First-principles data

Rb2NbTe3O12 (No. 166) / r²SCAN / volume: 15.2 Å³/atom
RhHf2N2 (No. 139) / r²SCAN / formation energy: -1.64 eV/atom
GST-124 (No. 160), germanium vacancy (V_Ge), in the growth that favours it most / r²SCAN+rVV10 with HSE06 band edges (remark: further charges may be stable) / formation energy with Fermi level at valence band top (charge 0): 0.57 eV / formation energy with Fermi level at valence band top (charge -1): 0.57 eV / formation energy with Fermi level at valence band top (charge -2): 0.58 eV
BiAlGeO5 (No. 55) / r²SCAN / shear modulus: 92.1 GPa / Young's modulus: 236 GPa / Poisson ratio: 0.28 / density: 7.19 g/cm³ / hydrostatic bulk modulus: 175 GPa / universal anisotropy index: 0.14
TiVMn (No. 74) / r²SCAN / colour CIELAB (L*): 81 / colour CIELAB (a*): 1 / colour CIELAB (b*): 6 / colour CIELAB (C*): 6
Ta3O7F (No. 65), free carriers (electrons) / HSE06+SOC / Seebeck coefficient at 600 K (doping 1e+18 per cm³): -619 μV/K / Seebeck coefficient at 600 K (doping 1e+19 per cm³): -421 μV/K / Seebeck coefficient at 600 K (doping 1e+20 per cm³): -231 μV/K / Seebeck coefficient at 600 K (doping 1e+21 per cm³): -71 μV/K
Sc4PdInAl2 (No. 166) / r²SCAN / elastic constant (C11): 153 GPa / elastic constant (C12): 64.0 GPa / elastic constant (C13): 44.8 GPa / elastic constant (C33): 173 GPa / elastic constant (C44): 30.0 GPa / elastic constant (C14): -21.7 GPa
La4O4Se2S (No. 38), at 600 K / r²SCAN / lattice thermal conductivity: 2.1 W/(m K) / isotopically pure lattice thermal conductivity: 2.1 W/(m K) / lattice thermal conductivity in 100 nm grains: 1.8 W/(m K) / lattice thermal diffusivity: 1.1 mm²/s / isochoric heat capacity: 1.94 MJ/(m³ K) / heat capacity weighted anharmonic linewidth percent of frequency: 4.5
Sr(OH)2 (Pnma), O vacancy / HSE (remark: further charges may be stable) / transition level above valence band (+2/0): 3.21 eV / transition level below conduction band (+2/0): 2.70 eV
TiCuAu4 (No. 47) / r²SCAN / net magnetic moment: 0.00 μB/atom
kesterite CZGeS, +1.5% biaxial strain in the (110) plane / GGA-PBEsol / lowest optical phonon at the zone centre (negative if imaginary): 80.59 cm⁻¹
amorphous La18.18Hf18.18O63.64 / r²SCAN+rVV10 (remark: a learned potential made the glass) / density: 7.74 g/cm³
alpha-lanthanum(III) sulfide / HSE06+SOC / undoped conductivity over relaxation time (a, 900 K): 0.00019 ×10¹⁸ per Ω m s / undoped conductivity over relaxation time (b, 900 K): 0.00018 ×10¹⁸ per Ω m s / undoped conductivity over relaxation time (c, 900 K): 0.00018 ×10¹⁸ per Ω m s
Co3O5F (No. 31) / HSE / sizes of the largest moments within atomic spheres (Co): 0.49 μB / sizes of the largest moments within atomic spheres (O): 0.44 μB
Pd4Si (Fdd2) / r²SCAN / unscreened plasma energy of free electrons: 4.46 eV / least unscreened plasma energy over polarisations: 4.03 eV / plasmonic quality −ε1/ε2 at 633 nm: 0.28 / sunlight absorbed by an opaque piece: 39 % / daylight through a 10 nm film: 27 % / width of hyperbolic range: 0.00 eV
CaLu2O4 (No. 63), free carriers (electrons) / HSE06+SOC / highest power factor over relaxation time (300 K): 4.2 ×10¹⁰ W/(m K² s) / highest power factor over relaxation time (600 K): 12 ×10¹⁰ W/(m K² s) / highest power factor over relaxation time (900 K): 21 ×10¹⁰ W/(m K² s)
hexagonal yttrium oxide sulfide, at 600 K / r²SCAN / median free path (heat carriers): 26 nm / median speed (heat carriers): 3.4 km/s / median lifetime (heat carriers): 7.7 ps
Bi2SeS2 (No. 71), (010) slab, top layer Bi2SeS2, then Bi2SeS2, from the bulk band edges / HSE / surface electron affinity: 4.14 eV
Se (C2/m) / HSE / theoretical layer band gap: 1.98 eV
titanium triselenide (No. 11) / HSE / theoretical band gap: 0.52 eV
sodium zinc arsenate (No. 82) / r²SCAN / volume: 14.2 Å³/atom
Sr5AsP7 (No. 8) / r²SCAN / lowest optical phonon at the zone centre (negative if imaginary): 52.82 cm⁻¹ / mean electronic relative permittivity: 7.997 / long-wavelength refractive index (mean over directions): 2.828
SnSiSe (No. 129) / GGA-PBEsol / volume: 21.6 Å³/atom
ordered Nb0.8Ta0.2C (No. 87) / BEEF-vdW / volume: 11.3 Å³/atom